[r²SCAN] SrMgNi4 [F-43m]: energy above hull = 121 meV/atom, cohesive energy = 3.67 eV/atom, states at Fermi level = 0.70 per eV per atom, unenhanced Sommerfeld coefficient = 9.84 mJ/(mol K²), density = 6.46 g/cm³
[r²SCAN, harmonic] Ba3Pt8Tl [R3m], element: Tl: ratio of the lowest phonon gap's upper edge to its lower (1 if there is no gap) by r2SCAN = 1, zero-point energy by r2SCAN = 18.0 meV per atom, vibrational entropy at 298 K by r2SCAN = 553 J/(mol K), mean frequency of Tl's vibrations by r2SCAN = 58 cm⁻¹, mean force constant of Tl by r2SCAN = 48 N/m, root-mean-square displacement of Tl along one axis at 0 K by r2SCAN = 0.0405 Å
[r²SCAN+rVV10] Sr6Se5S [C2/m]: isochoric heat capacity (50 K) = 119 J/(mol K), isochoric heat capacity (100 K) = 227 J/(mol K), isochoric heat capacity (200 K) = 278 J/(mol K), isochoric heat capacity (298 K) = 289 J/(mol K), isochoric heat capacity (600 K) = 296 J/(mol K), isochoric heat capacity (1000 K) = 299 J/(mol K)
[r²SCAN] TiRhPdZn [I-4m2]: energy above hull = 19 meV/atom, cohesive energy = 4.65 eV/atom, states at Fermi level = 0.34 per eV per atom, unenhanced Sommerfeld coefficient = 3.24 mJ/(mol K²), density = 9.43 g/cm³
[r²SCAN] L12 LaTl3 [Pm-3m]: energy above hull = 0.0 meV/atom, cohesive energy = 2.97 eV/atom, states at Fermi level = 0.54 per eV per atom, unenhanced Sommerfeld coefficient = 5.08 mJ/(mol K²), density = 10.86 g/cm³, formation energy with spin-orbit coupling = -0.473 eV/atom; vs measured: formation enthalpy -43.27 kcal/mol (AuCu3 type, 298 K, DTA)
[r²SCAN] Sc2RhGe2 [P4/mbm]: energy above hull = 11 meV/atom, cohesive energy = 5.23 eV/atom, states at Fermi level = 0.52 per eV per atom, unenhanced Sommerfeld coefficient = 6.10 mJ/(mol K²), density = 6.46 g/cm³
[r²SCAN] VWMo [Amm2]: energy above hull = 10 meV/atom, cohesive energy = 6.20 eV/atom, states at Fermi level = 0.42 per eV per atom, unenhanced Sommerfeld coefficient = 2.97 mJ/(mol K²), density = 12.29 g/cm³, formation energy with spin-orbit coupling = -0.098 eV/atom
[r²SCAN] Zr5Co2Bi2 [Cmce]: energy above hull = 71 meV/atom, cohesive energy = 5.05 eV/atom, states at Fermi level = 0.72 per eV per atom, unenhanced Sommerfeld coefficient = 15.21 mJ/(mol K²), density = 8.41 g/cm³, formation energy with spin-orbit coupling = -0.323 eV/atom
[r²SCAN] Ti4NbBi4 [I4/m]: energy above hull = 0.0 meV/atom, cohesive energy = 4.06 eV/atom, states at Fermi level = 0.66 per eV per atom, unenhanced Sommerfeld coefficient = 14.04 mJ/(mol K²), density = 8.84 g/cm³, formation energy with spin-orbit coupling = -0.213 eV/atom
[r²SCAN] AgAuZn [Imm2]: energy above hull = 43 meV/atom, cohesive energy = 2.71 eV/atom, states at Fermi level = 0.25 per eV per atom, unenhanced Sommerfeld coefficient = 1.77 mJ/(mol K²), density = 12.64 g/cm³, formation energy with spin-orbit coupling = -0.128 eV/atom
[r²SCAN] CuNiMn4Se8 [F-43m]: energy above hull = 10 meV/atom, cohesive energy = 3.63 eV/atom, states at Fermi level = 0.48 per eV per atom, unenhanced Sommerfeld coefficient = 15.8 mJ/(mol K²), density = 5.71 g/cm³
[r²SCAN] AcTiAsO2 [Cmcm]: energy above hull = 0.0 meV/atom, cohesive energy = 6.13 eV/atom, states at Fermi level = 0.011 per eV per atom, unenhanced Sommerfeld coefficient = 0.15 mJ/(mol K²), density = 7.48 g/cm³, formation energy with spin-orbit coupling = -2.774 eV/atom
[r²SCAN] Ca2GaSbO6 [P21/c]: vibrational entropy (50 K) = 7 J/(mol K), vibrational entropy (100 K) = 38 J/(mol K), vibrational entropy (200 K) = 116 J/(mol K), vibrational entropy (298 K) = 186 J/(mol K), vibrational entropy (600 K) = 337 J/(mol K), vibrational entropy (1000 K) = 459 J/(mol K)
[r²SCAN] Ni6SiS2 [I4mm]: energy above hull = 39 meV/atom, cohesive energy = 4.67 eV/atom, states at Fermi level = 0.48 per eV per atom, unenhanced Sommerfeld coefficient = 10.08 mJ/(mol K²), density = 6.87 g/cm³
[PBEsol+DMFT] TaVMn4Ga2 [I4/mmm]: electronic heat capacity coefficient γ = 122.00 mJ/(mol K²)
[r²SCAN] SrSO4 [I41/amd]: entropy at 298.15 K = 112.74 J/(mol K); vs measured: SrSO4 (celestite, Pnma): standard entropy 118 J/(mol K) (298 K)
[r²SCAN] Rh3CuZn4 [I4/mmm]: energy above hull = 0.0 meV/atom, cohesive energy = 3.68 eV/atom, states at Fermi level = 0.25 per eV per atom, unenhanced Sommerfeld coefficient = 4.80 mJ/(mol K²), density = 10.05 g/cm³
[a learned potential, harmonic, at constant volume, without any electrons' part, on a structure that the potential relaxed and DFT didn't] SiNCl [Pca21], element: N: harmonic heat capacity at 298 K by a learned potential = 48.9 J/(mol K)
[r²SCAN+rVV10] CsDyS2 [R-3m]: vibrational entropy (50 K) = 22.8 J/(mol K), vibrational entropy (100 K) = 58.4 J/(mol K), vibrational entropy (200 K) = 113.2 J/(mol K), vibrational entropy (298 K) = 150.0 J/(mol K), vibrational entropy (600 K) = 217.6 J/(mol K), vibrational entropy (1000 K) = 268.0 J/(mol K)
[GGA-PBEsol] WPt [Pmma]: lowest optical phonon at the zone centre (negative if imaginary) = 90.62 cm⁻¹, mean linear thermal expansion coefficient at 300 K = 6.124 10⁻⁶/K, mean Grüneisen parameter at 300 K = 2.258, heat capacity at constant pressure at 300 K = 49.32 J/(mol K), entropy at 298.15 K = 71.12 J/(mol K)
[r²SCAN] HfCo7 [P4/mmm]: energy above hull = 126 meV/atom, cohesive energy = 4.93 eV/atom, states at Fermi level = 0.58 per eV per atom, unenhanced Sommerfeld coefficient = 10.88 mJ/(mol K²), density = 10.33 g/cm³, formation energy with spin-orbit coupling = -0.005 eV/atom
[r²SCAN] Y3Sc2Al3O12 [Ia-3d]: isochoric heat capacity (50 K) = 30 J/(mol K), isochoric heat capacity (100 K) = 118 J/(mol K), isochoric heat capacity (200 K) = 274 J/(mol K), isochoric heat capacity (298 K) = 360 J/(mol K), isochoric heat capacity (600 K) = 454 J/(mol K), isochoric heat capacity (1000 K) = 482 J/(mol K)
[r²SCAN] La12Ga6C [R-3]: energy above hull = 72 meV/atom, cohesive energy = 4.21 eV/atom, states at Fermi level = 0.61 per eV per atom, unenhanced Sommerfeld coefficient = 27.2 mJ/(mol K²), density = 5.94 g/cm³
[PBEsol+DMFT] ZrMo2Se4Te2 [P3m1]: electronic heat capacity coefficient γ = 8.676 mJ/(mol K²)